Compound, Symmetry, Method, Remark, Result
Tl2MnSnTe4, #121, GGA-PBEsol, not the ground state, magnetic moment 4.98 μB per formula unit
Fe6Co3SiGe2, C2/m, HSE12s, another spin order may be lower, magnetic moment per formula unit 24.95 μB
NaFe3O5, #58, r2SCAN+U, -, magnetic moment 0.00 μB/formula unit
CoMg2, #164, GGA-PBE, another spin order may be lower, total spin moment 1.23 μB per formula unit
TaNb2O7F, #59, r²SCAN, -, magnetic moment 0.00 μB per formula unit
TiVS2Se2, P-3m1, r2SCAN+D3(BJ), another spin order may be lower, net magnetic moment 1.02 μB per formula unit
Rb2CuTlF6, Fm-3m, r²SCAN, other calculations of this phase find no net moment, magnetic moment per formula unit 0.51 μB
Mn6PtAl, #200, r²SCAN, another spin order may be lower, net moment per formula unit 22.64 μB
Na2C2O5, #4, r²SCAN, -, net moment 0.00 μB/formula unit
HfGe, Cmcm, GGA-PBEsol, -, magnetic moment 0.00 μB/formula unit
Hg2SeS, #115, r2SCAN+rVV10, -, net moment m per formula unit 0.00 μB
SbO2F, #15, r²SCAN, -, total magnetic moment per formula unit 0.00 μB
Mn3Pd, Pm-3m, GGA-PBE, not the ground state, net moment 1.52 μB/formula unit
Ta9C10, #2, r²SCAN, -, magnetic moment 0.00 μB/formula unit
NdOBr, #129, MVS, other calculations of this phase find no net moment, magnetic moment 3.0 μB per formula unit
Ge2Fe2O5, #164, rev-vdW-DF2, another spin order may be lower, magnetic moment 7.01 μB per formula unit